1. La2HfRh4Ge3 (space group P-4m2): PET-MAD-S 1.6 (machine-learned potential) volume of the conventional unit cell (10 atoms) 191.5 Å³
2. rhombohedral Sc2InAl2N5 (space group R-3m): PBE cell volume (hexagonal axes) 317.9 Å³, number of formula units Z 3, volume per atom 10.60 Å³
3. β-Ge3N4 (space group P63/m): PBEsol volume of the unit cell 173.3 Å³, number of atoms in the cell 14
4. tetragonal ordered Mg0.5Zn0.5Hf (space group P4mm): PBEsol volume of the unit cell 77.70 Å³, number of atoms in the cell 4, volume per atom 19.43 Å³
5. ZrRuFePb (space group F-43m): optPBE-vdW unit cell volume (16 atoms) 271.8 Å³
6. monoclinic MnFeCo4Ni8 (space group Cm): r2SCAN unit cell volume (Z = 2) 304.4 Å³, volume per atom 10.87 Å³
7. triclinic ordered ZnGe0.125Si0.875Sb0.5As1.5 (space group P1): r²SCANh unit-cell volume 732.8 Å³, number of atoms in the cell 32
8. rhombohedral Co2RhIr (space group R3m): r2SCAN cell volume V (hexagonal axes) 151.4 Å³, number of formula units Z 3
9. cubic Zr2TiN4 (space group Fd-3m): r2SCAN unit cell volume 715.1 Å³, number of atoms in the cell 56, volume per atom 12.77 Å³
10. rock-salt ScSb (space group Fm-3m): SevenNet-l3i5 (machine-learned potential) unit cell volume 204.7 Å³, number of formula units Z 4, volume per atom 25.58 Å³
11. fcc platinum: PBE unit cell volume 62.31 Å³, number of atoms in the cell 4
12. orthorhombic Tl5NbS4Cl2 (space group Amm2): r²SCAN+rVV10 cell volume V 733.0 Å³, number of atoms in the cell 24
13. hexagonal mercuric sulfide (space group P63/mmc): PBE unit-cell volume 87.80 Å³, number of atoms in the cell 4
14. orthorhombic CrIr5 (space group Amm2): r2SCAN unit-cell volume (12 atoms) 165.3 Å³
15. Hf2ZrTiO8 (space group C222): PET-OMat-S (machine-learned potential) volume of the unit cell 327.7 Å³, number of atoms in the cell 24, volume per atom 13.65 Å³
16. monoclinic Pb3CdI2Cl6 (space group C2/m): r²SCAN+rVV10 cell volume V (Z = 2) 793.2 Å³